Simulation summary

- beta-VO5P: r2SCAN meta-GGA r2SCAN gap without the coupling 2.03 eV
- KFe4HC13O13 (Cc, monoclinic): r2SCAN meta-GGA r2SCAN gap without the coupling 1.76 eV
- C4H12N12Na2O6 (C2/m, monoclinic): r2SCAN meta-GGA r2SCAN gap without the coupling 2.07 eV
- RbAgGa2Br8 (P-3): r2SCAN meta-GGA r2SCAN gap without the coupling 2.93 eV
- benitoite-type BaSi4O9: r2SCAN meta-GGA r2SCAN gap without the coupling 5.05 eV
- gahnite (Al2ZnO4): r2SCAN meta-GGA r2SCAN gap without the coupling 4.77 eV
- Ca3NF3 (Pm-3m, cubic): r2SCAN meta-GGA r2SCAN gap without the coupling 2.58 eV
- Sc3LaNa4Se8 (R-3m, rhombohedral): r2SCAN meta-GGA r2SCAN gap without the coupling 1.81 eV
- ordered PbSe0.2S0.8 (C2/m, monoclinic): r2SCAN meta-GGA r2SCAN gap without the coupling 0.63 eV
- WLu2O6 (P2/c, monoclinic): r2SCAN meta-GGA r2SCAN gap without the coupling 3.54 eV
- HfI4 (C2/c, monoclinic): r2SCAN meta-GGA r2SCAN gap without the coupling 2.33 eV
- ScHCl2 (P6_3/mmc, hexagonal): r2SCAN meta-GGA r2SCAN gap without the coupling 3.37 eV